Task: estimate the DFT-r2SCAN result for barium tungsten oxide-II.
Answer: mean Bader basin volume V$_{Bader}$ of Ba 23.6 Å^3, mean Bader basin volume V$_{Bader}$ of W 9.2 Å^3 and mean Bader basin volume V$_{Bader}$ of O 14.1 Å^3

Task: estimate the DFT-r2SCAN result for AgIrSbO6 (P-31c).
Answer: mean Bader basin volume V$_{Bader}$ of Ag 16.4 Å^3, mean Bader basin volume V$_{Bader}$ of Ir 11.1 Å^3, mean Bader basin volume V$_{Bader}$ of Sb 9.5 Å^3 and mean Bader basin volume V$_{Bader}$ of O 12.8 Å^3

Q: What does r2SCAN+rVV10 give for Pd5BiSe2 (I4/mmm)?
A: The mean Bader basin volume V$_{Bader}$ of Pd is 17.3 Å^3, the mean Bader basin volume V$_{Bader}$ of Bi is 18.6 Å^3 and the mean Bader basin volume V$_{Bader}$ of Se is 23.0 Å^3.

Task: estimate the DFT-r2SCAN result for orthorhombic TiWGe (Pnma, #62).
Answer: mean Bader basin volume V$_{Bader}$ of Ti 10.7 Å^3, mean Bader basin volume V$_{Bader}$ of W 18.4 Å^3 and mean Bader basin volume V$_{Bader}$ of Ge 18.3 Å^3